DFT results

With r2SCAN, we obtain for Si on C's site next to a vacancy of C in 4H-SiC in P63mc (remark: Si_C–v_C(-2) can rearrange into a lower defect; Si_C–v_C can rearrange into a lower defect) an ε(-/2-) − Ev of 2.68 eV.
With DD-RSH-CAM, we obtain for europium on the barium site (Eu_{Ba}) in Au1 Ba1 F1 S1 in Cmme, no. 67 an ε(+/0) − Ev of 0.59 eV and an Ec − ε(+/0) of 2.56 eV.
With PBE0, we obtain for the silicon-fluorine pair (Si_{Hf}–F_{O}) in ferroelectric orthorhombic HfO2 (remark: some electrons of F_O–Si_Hf(-2) may be the host's own; some electrons of F_O–Si_Hf(-3) may be the host's own) an ε(2-/3-) − Ev of 6.02 eV.
Calculations on an oxygen vacancy defect (Vac_{O}) in kieserite (MgSO4·H2O) (on the 4e position, fractional coordinates 0, 0.88, 0.25) with HSE06 (remark: further charges may be stable) yield an ε(2+/0) − Ev of 2.42 eV and an Ec − ε(2+/0) of 5.25 eV.